Simulation summary

Mo2Ru3IrCo2 in Pmm2 by SevenNet-0 (machine-learned potential) -> conventional cell volume (Z = 1) 109.4 Å³
Fe3Co2Ni2 in R3m by MEAM (force field) -> conventional cell volume (hexagonal axes) 238.7 Å³, number of atoms in the cell 21
InGaAsSb in R3m by PET-OMAD-S (machine-learned potential) -> conventional cell volume (hexagonal axes) 340.3 Å³, number of formula units Z 3, volume per atom 28.36 Å³
Ni3Pt13 in Amm2 by r2SCAN meta-GGA -> conventional cell volume 468.2 Å³, number of formula units Z 2
Sr2Ni3 in P-3m1 by DFT (PBEsol) -> conventional cell volume (5 atoms) 121.2 Å³
Ag5Sn in R32 by DFT (PBEsol) -> conventional cell volume (hexagonal axes) 316.5 Å³, number of formula units Z 3
CaSn(CO3)2 in P21/c by r2SCAN meta-GGA -> conventional cell volume 544.0 Å³, number of atoms in the cell 40
La2RuScO6 in P4/mmm by PET-OMat-S (machine-learned potential) -> conventional cell volume (Z = 1) 130.1 Å³
Ba2CdHgO4 in Pmn21 by DFT (PBEsol) -> conventional cell volume 275.8 Å³, number of formula units Z 2
Nd3Cu3Sb4 in I-43d by r2SCAN meta-GGA -> conventional cell volume (Z = 4) 926.8 Å³
BiCN2F in Cmcm by DFT (PBEsol) -> conventional cell volume (20 atoms) 252.2 Å³
In2BiTe in Cmcm by r2SCAN+rVV10 -> conventional cell volume 520.6 Å³, number of atoms in the cell 16
Pb3Sn2S5 in C2/m by SCAN -> conventional cell volume 511.4 Å³, number of atoms in the cell 20
TmZr2 in P6/mmm by r2SCAN meta-GGA -> conventional cell volume (Z = 1) 74.61 Å³
AgCoMn2Se4 in I-4 by r2SCAN meta-GGA -> conventional cell volume 381.6 Å³, number of formula units Z 2, volume per atom 23.85 Å³
Fe2CoNi in P4/mmm by DFT-LDA -> conventional cell volume 42.27 Å³, number of atoms in the cell 4